Simulation summary

At the HSE06@PBE level, NaBBr4 (Cmcm, no. 63) shows a calculated smallest direct gap of 5.757 eV.

According to HISS, MoSiGe (P3212, no. 153) (at p = 6 GPa) has a calculated smallest direct gap of 1.213 eV.